| formula | space group | case | method | Os Mössbauer isomer shift with respect to the ¹⁸⁹Ir source [mm/s] |
|---|---|---|---|---|
| K3OsN3 | Cmcm | 189Os Mössbauer spectrum | r²SCAN | -4.10 |
| KOsONBr5 | #2 | osmium-189 Mössbauer spectra | r2SCAN+rVV10 | 0.24 |